When intermetallic Nb$_{3}$V$_{2}$Fe in P2/m is calculated with GGA-PBEsol, the unit cell volume is 88.06 Å³ and the number of atoms in the cell is 6.